Calculated properties

According to PBEsol, Heusler VCo2Al has a unit cell volume of 183.7 Å³, a number of formula units Z of 4 and a volume per atom of 11.48 Å³.
According to r²SCAN+rVV10, LiBO2 (space group #26) has a unit cell volume of 57.04 Å³ and a number of formula units Z of 2.
According to HSE06, AgScTe2 (space group #160) has a unit cell volume (hexagonal axes, Z = 3) of 352.0 Å³.
At the r2SCAN level, LaIrSn (space group #62) shows a unit cell volume (Z = 4) of 279.1 Å³ and a volume per atom of 23.26 Å³.
According to LDA, CuBiS2 (space group R-3m) has a unit cell volume (hexagonal axes, 12 atoms) of 225.5 Å³.
According to LDA, Cd2HgSe3 (space group #139) has a unit cell volume (Z = 2) of 263.1 Å³.
At the PBEsol level, M-type LuTaO4 (space group C2/c) shows a unit cell volume of 282.2 Å³ and a number of atoms in the cell of 24.
According to PET-OMat-S (machine-learned potential), V12MoW (space group P-1) has a unit cell volume of 193.2 Å³, a number of atoms in the cell of 14 and a volume per atom of 13.80 Å³.
At the r²SCAN+rVV10 level, Ti3NbPb2C2 (space group #156) shows a unit cell volume (Z = 1) of 124.9 Å³.
According to PBEsol, K2Na4BiAs (space group Pmm2) has a unit cell volume of 258.6 Å³, a number of formula units Z of 1 and a volume per atom of 32.32 Å³.
According to r2SCAN, Fr2GeCl4 (space group I4/mmm) has a unit cell volume (Z = 2) of 493.3 Å³.
According to r2SCAN, Ni2AlSi (space group #194) has a unit cell volume of 95.92 Å³ and a number of atoms in the cell of 8.
At the r2SCAN level, Ru3Pt3Ga (space group P63/m) shows a unit cell volume of 803.6 Å³ and a number of atoms in the cell of 56.
At the PET-OMat-S (machine-learned potential) level, MnCo (space group #62) shows a unit cell volume (8 atoms) of 83.44 Å³.
At the BLYP level, Ag2Cu2Al (space group #160) shows a unit cell volume (hexagonal axes, 15 atoms) of 241.7 Å³ and a volume per atom of 16.12 Å³.
According to r2SCAN, Pt16BiSb (space group C2/m) has a unit cell volume (Z = 2) of 577.2 Å³ and a volume per atom of 16.03 Å³.
According to GFN1-xTB (tight binding), Nb5TeSeS2 (space group #8) has a unit cell volume (Z = 2) of 309.9 Å³ and a volume per atom of 17.21 Å³.
At the SCAN level, half-Heusler TiPtGe (space group F-43m) shows a unit cell volume (12 atoms) of 205.2 Å³.
According to HSE06+D3, HgI2Br (space group P1) has a unit cell volume of 333.8 Å³ and a number of formula units Z of 2.
At the PET-OMat-S (machine-learned potential) level, TiNb2Mn3 (space group #123) shows a unit cell volume of 84.39 Å³ and a number of atoms in the cell of 6.
At the PBEsol level, La3Cu4Sn4 (space group I-43m) shows a unit cell volume of 497.5 Å³ and a number of formula units Z of 2.
According to PBEsol, MoVN2 (space group #123) has a unit cell volume (4 atoms) of 37.02 Å³.
According to r2SCAN, Ta2VRe2 (space group #139) has a unit cell volume (Z = 2) of 155.8 Å³.
According to HSE06+D3(BJ), C14H8Se2 (space group #14) has a unit cell volume (Z = 2) of 548.8 Å³.